DFT results

| Crystal | Space group | System | Theory | Remark | Result |
|---|---|---|---|---|---|
| orthorhombic Co1 F2 Mn1 O2 | Cmmm, #65 | fixed CrMnO2F2 cell | r2SCAN meta-GGA | - | net moment 1.12 μB per atom |
| tetragonal BaS3 (barium trisulfide) | P-421m, #113 | (001) surface, 2 S termination above S, from the bulk band edges | r²SCAN+rVV10 | - | surface ionization energy 6.09 eV |
| monoclinic O5 Ru1 Si1 | P2, #3 | - | r²SCAN+rVV10 | - | volume 11.9 Å³ per atom |
| orthorhombic In2 Ir1 Sn1 | Cmcm, #63 | 193Ir Mössbauer spectroscopy | r2SCAN meta-GGA | - | isomer shift against Ir metal (Ir) -0.57 mm/s |
| PbO2 | C2/m | - | HSE06 hybrid DFT | - | computed smallest direct gap 0.840 eV |
| Sc4GeO8 | C2/m | (110) surface, 8.9 Å film | GGA-PBEsol | - | surface energy 1.44 J/m² |
| trigonal K3 O6 Se2 Tl1 | P-3, #147 | - | r2SCAN meta-GGA | - | energy above hull 19 meV/atom; cohesive energy 3.64 eV/atom; density 4.10 g/cm³; formation energy with spin-orbit coupling -1.398 eV/atom |
| orthorhombic Ge2 Mg6 Si1 | Immm, #71 | - | r2SCAN meta-GGA | - | mean Bader charge (Mg) 1.55 e; mean Bader charge (Ge) -3.09 e; mean Bader charge (Si) -3.14 e |
| tetragonal Bi4 La2 Rh1 | P-4m2, #115 | (101) surface, a half-occupied layer of Bi termination above Bi and RhBi | r²SCAN+rVV10 | - | work function 4.33 eV |
| monoclinic As2 Co1 Hf2 Ir1 | Pm, #6 | - | r2SCAN meta-GGA | - | volume 17.5 Å³ per atom |
| orthorhombic B2 Si1 Ta1 Ti2 | Cmcm, #63 | (021) surface | r2SCAN meta-GGA | - | work function 3.93 eV |
| triclinic B3 C1 N2 Rb2 Sr1 | P1, #1 | (001) surface | r²SCAN+rVV10 | - | surface energy 0.16 J/m² |
| trigonal Co2 Ga1 Li3 O6 | P-3m1, #164 | - | r²SCAN+U | - | electrons per atom (filled shells, O 2p) 5.1; band centre from the valence band top (filled shells, O 2p) -3.13 eV |
| monoclinic Ba3 In2 Sn4 | C2/m, #12 | - | r2SCAN meta-GGA | - | elastic constant (C44) 18.5 GPa; elastic constant (C55) 17.1 GPa; elastic constant (C66) 34.1 GPa; elastic constant (C15) 0.8 GPa; elastic constant (C25) -3.5 GPa; elastic constant (C35) -6.2 GPa |
| tetragonal SrO2 (strontium peroxide) | P42/mnm, #136 | - | r2SCAN meta-GGA | has imaginary modes | most imaginary phonon frequency -162 cm-1; highest phonon frequency 997 cm-1 |
| orthorhombic Br2 Cl1 Na3 | Cmcm, #63 | - | SevenNet-l3i5 (machine-learned potential) | - | shear modulus (Hill average) 10.21 GPa; Young's modulus (Hill average) 26.20 GPa; Poisson's ratio (Hill average) 0.283; longitudinal speed of sound in a polycrystal 3.482 km/s; transverse speed of sound in a polycrystal 1.915 km/s; elastic Debye temperature 213.8 K |
| Pd3PtAu | P21/c | - | r2SCAN meta-GGA | - | resistivity times mean free path along worst axis 13.2 ×10⁻¹⁶ Ω m²; spin polarisation of current 39 % |
| C8H9NSe | P-1 | - | HSE06+D3 | - | computed band gap 3.10 eV |
| Mg3HgSe4 | Pmn21 | - | r²SCAN+rVV10 and r²SCAN | - | strongest Raman line 53 cm-1; strongest Raman line percent of area 24; strongest Raman line efficiency 260 ×10⁻⁹ per cm per sr; total Raman efficiency 1100 ×10⁻⁹ per cm per sr; mean electronic permittivity 5.17 |
| LaMgAgAu | F-43m | - | r2SCAN meta-GGA | - | colour CIELAB (L*) 78; colour CIELAB (a*) 8; colour CIELAB (b*) 9; colour CIELAB (C*) 12 |
| Ga3AlSe4 | P3m1 | In substituting for Al (site 2 of 2), 25% In | LC-ωPBE | - | computed widest gap near the Fermi level 5.876 eV; computed gap between filled and empty levels 5.876 eV |
| C14 MoBe2 | P63/mmc | - | GGA-PBEsol | - | energy of formation -0.31 eV per atom |
| hexagonal Au1 Hf4 N2 S1 | P-6m2, #187 | - | GGA-PBEsol | - | lowest optical phonon at the zone centre (negative if imaginary) 63.58 cm⁻¹; resistivity from phonons at 300 K (in the basal plane) 31.28 μΩ cm; resistivity from phonons at 300 K (along c) 81.46 μΩ cm; electron-phonon coupling constant λ 0.491; electrons' mean free path at 300 K 4.896 nm |
| tetragonal B2 Cu2 N3 Y3 | I4/mmm, #139 | - | r2SCAN meta-GGA | - | wavelength (dip in reflectance) 500 nm; reflectance (dip in reflectance) 19 % |